Computed values

r2SCAN+rVV10 gives glassy As40Te34Se26 (remark: a learned potential made the glass) an average Born effective charge of As of 1.26 e, an average Born effective charge of Se of -1.30 e and an average Born effective charge of Te of -0.49 e.

r2SCAN+rVV10 gives glassy Si0.72Mg0.28O0.86N0.573 (remark: a learned potential made the glass) an average Born effective charge of Mg of 2.08 e, an average Born effective charge of N of -2.18 e, an average Born effective charge of O of -1.86 e and an average Born effective charge of Si of 3.16 e.